{"formula": "TiHfCN", "sg": "I-4m2", "xc": "HSE", "unit cell volume (16 atoms) [Å³]": 175.2, "volume per atom [Å³]": 10.95}
{"formula": "MgPd2", "sg": "Pnma", "xc": "r²SCAN", "cell volume V (Z = 4) [Å³]": 183.5}
{"formula": "cubic EuPd5", "sg": "F-43m, No. 216", "xc": "PET-OMat-S (machine-learned potential)", "cell volume [Å³]": 435.6, "number of atoms in the cell": 24}
{"formula": "cubic TaCo4Cu", "sg": "F-43m, No. 216", "xc": "PET-OMat-S (machine-learned potential)", "unit cell volume (24 atoms) [Å³]": 287.8}